First-principles data

formula, space group, theory, result
FeSc3O6, R-3, r2SCAN meta-GGA, "volume of the conventional unit cell (hexagonal axes, 60 atoms) 689.4 Å³"
KAgBi₂Se₄, "Imma, orthorhombic", r2SCAN meta-GGA, volume of the conventional unit cell (32 atoms) 880.3 Å³; volume per atom 27.51 Å³
InNbO₃, "R3, rhombohedral", r2SCAN meta-GGA, "unit cell volume (hexagonal axes, Z = 12) 900.0 Å³; volume per atom 15.00 Å³"
BaSnF₆, "Fm-3m, cubic", HSE06 hybrid DFT, volume of the unit cell (Z = 4) 758.8 Å³
HgHfN₂, "R-3m, rhombohedral", SOGGA, conventional cell volume (hexagonal axes) 175.6 Å³; number of atoms in the cell 12
Ba₄Ga₂O₇, "P2₁/c, monoclinic", r2SCAN+rVV10, unit cell volume (Z = 6) 1335 Å³
β-AgVO₃, "C2/m, monoclinic", r2SCAN meta-GGA, unit cell volume (40 atoms) 534.8 Å³; volume per atom 13.37 Å³
MgS, P63mc, DFT (PBEsol), cell volume 720.8 Å³; number of formula units Z 16
TiSi₂O₅, "P1, triclinic", r2SCAN+U, volume of the unit cell (16 atoms) 214.7 Å³; volume per atom 13.42 Å³
CaAl₂TiO₆, "R-3, rhombohedral", DFT (PBEsol), "volume of the unit cell (hexagonal axes, 30 atoms) 350.5 Å³"
K₂MnS₂, "P4₂/mcm, tetragonal", r2SCAN meta-GGA, unit-cell volume (Z = 2) 266.3 Å³
CsTcO₄, "Pnma, orthorhombic", r2SCAN+rVV10, cell volume (Z = 4) 457.9 Å³; volume per atom 19.08 Å³
Zr₆Ni₇Sn₆, "P-4m2, tetragonal", r2SCAN meta-GGA, unit cell volume 347.7 Å³; number of atoms in the cell 19; volume per atom 18.30 Å³
CaCdF₄, "P4/mmm, tetragonal", HSE06 hybrid DFT, unit cell volume 81.25 Å³; number of formula units Z 1; volume per atom 13.54 Å³
Na₇LiS₄, "Pm, monoclinic", DFT (PBEsol), volume of the conventional unit cell 240.3 Å³; number of formula units Z 1
TaMoS4, Pc, r2SCAN+D3(BJ), unit cell volume (12 atoms) 222.1 Å³
MgAu3, Pm-3m, r2SCAN meta-GGA, volume of the unit cell 69.08 Å³; number of atoms in the cell 4
VRhAu, "I4mm, tetragonal", MACE-MPA-0 (machine-learned potential), cell volume V 92.53 Å³; number of formula units Z 2
CuAl, "R-3m, rhombohedral", r2SCAN meta-GGA, "unit cell volume (hexagonal axes, 6 atoms) 79.87 Å³"
Y7FeCl12, R-3, r2SCAN+rVV10, "unit cell volume (hexagonal axes, 60 atoms) 1610 Å³; volume per atom 26.83 Å³"
TaWO4, Pmn21, DFT (PBEsol), unit cell volume (12 atoms) 135.6 Å³
Ta₂NbGe₆, "C222, orthorhombic", PET-OMat-S (machine-learned potential), cell volume (Z = 2) 296.3 Å³
Zn₄STe₃, "P3m1, trigonal", PET-OMat-S (machine-learned potential), conventional cell volume 217.4 Å³; number of formula units Z 1
Ca₃MgCdO₅, "Imm2, orthorhombic", DFT (PBEsol), volume of the unit cell (Z = 2) 253.6 Å³
TiMoS3Se, P3m1, rev-vdW-DF2, cell volume 228.2 Å³; number of formula units Z 2
ZnPd₃O₆, "Cmmm, orthorhombic", r2SCAN meta-GGA, unit cell volume (20 atoms) 219.4 Å³
Ta₃NbAu, "Cm, monoclinic", MACE-MPA-0 (machine-learned potential), unit cell volume (Z = 2) 179.8 Å³
Ba₃Ti₂SnO₉, "Cmmm, orthorhombic", DFT (PBE), unit cell volume (Z = 2) 405.1 Å³; volume per atom 13.50 Å³
Cu2SnO4, Pbam, MACE-MPA-0 (machine-learned potential), cell volume V 160.5 Å³; number of atoms in the cell 14
Ta₅Pt, "C2/m, monoclinic", HSE06 hybrid DFT, unit-cell volume 209.4 Å³; number of atoms in the cell 12
Cs₂Li₂SrF₇, "C2/m, monoclinic", r2SCAN meta-GGA, unit cell volume (24 atoms) 367.7 Å³
YTaGe, "P4/nmm, tetragonal", PET-OMat-S (machine-learned potential), cell volume V 127.2 Å³; number of atoms in the cell 6